Calculated properties

When SrHoSi4N7 (space group No. 186) is calculated with r2SCAN (remark: 4f levels left out), the theoretical E_g^dir is 3.62 eV.
When K3LuSi3O9 (space group Pmn21) is calculated with r2SCAN, the theoretical E_g^dir is 4.52 eV.